When orthorhombic VNi2 (Cmcm) is calculated with DFT (r2SCAN), the log moment slope with log volume is 2.23 and the hydrostatic bulk modulus is 222 GPa. We ran DFT (r2SCAN) on tetragonal HfRhIrSn (I-4m2) and found that its unscreened plasma energy of free electrons is 2.19 eV, its least unscreened plasma energy over polarisations is 1.53 eV, its lowest plasmon is 20.99 eV, its sunlight absorbed by an opaque piece is 47 %, its daylight through a 10 nm film is 22 % and its width of hyperbolic range is 0.00 eV. We ran OFR2 on trigonal HfZrTaSe6 (P3m1) (remark: doubtful: it includes the strain energy of another functional's geometry) and found that its formation energy is -1.23 eV/atom. When rhombohedral Y2InO (R-3m) is calculated with SevenNet-l3i5 (machine-learned potential), the elastic constant C44 is 37.86 GPa, the Poisson's ratio (Hill average) is 0.382, the longitudinal speed of sound in a polycrystal is 4.564 km/s, the transverse speed of sound in a polycrystal is 1.995 km/s and the elastic Debye temperature is 247.2 K. When orthorhombic indium oxychloride (InOCl) (Pmmn) (absolute temperature 300 K) is calculated with r2SCAN+rVV10, the cubic forces at classical thermal displacements percent of harmonic is 17, the four phonon percent of heat carrying phonons scattering is 20 and the tunnelling percent of conductivity is 1. When rhombohedral ordered Ga1.5Al0.5PBi (R3m) is calculated with DFT (PBEsol) (remark: without LO-TO splitting), the highest zone-center phonon is 415 cm-1. When monoclinic Rb2TeSe4 (C2/m) is calculated with r2SCAN and r2SCAN+rVV10, the electronic permittivity is 7.13, the ionic permittivity is 7.19, the refractive index is 2.67, the birefringence is 0.561, the reflectance below the gap is 0.207 and the electronic polarisability is 35.7 Å³ per formula unit. When the point defect Cd_Ta (3-fold site) in Ta3AlC2 MAX phase (1/24 substitution) is calculated with PET-OMat-S (machine-learned potential), the substitution energy is 3.35 eV. We ran DFT (r2SCAN) on hexagonal CuTaS2 (P63mc) and found that its colour CIELAB (L*) is 71, its colour CIELAB (a*) is -2, its colour CIELAB (b*) is 7 and its colour CIELAB (C*) is 7. We ran r2SCAN+rVV10 with HSE06 band edges on R-3m Bi4Se3(0001) on Ibam SiSe2(100) (remark: this method failed a lab check: a barrier's change between two metals on one substrate) and found that its electron barrier is 0.795 eV and its hole barrier is 1.86 eV. When monoclinic Dy3SbO3 (C2/m) is calculated with DFT (r2SCAN), the hole Frohlich coupling is 1.44, the hole polaron binding is 63 meV and the mean longitudinal polar phonon is 41 meV. We ran DFT (r2SCAN) on tetragonal manganese(II) phosphide (Mn3P2) (P-4m2) and found that its formation energy is -0.58 eV/atom.